Simulation summary

Calculations on TiO2(B) with vdW-DF3-opt2 yield a unit cell volume (Z = 8) of 286.7 Å³. Calculations on NiNbB (C2/m) with DFT (r2SCAN) yield a cell volume of 131.9 Å³ and a number of formula units Z of 4.